First-principles data

Formula & Symmetry & Theory & Mean Ni–neighbor distance (12 nearest neighbors) [angstrom] & Mean Pt–neighbor distance (12 nearest neighbors) [angstrom] \\
\hline
Cu$_4$Ga$_2$NiPt$_5$ & #12 & r2SCAN & 2.657 & 2.676 \\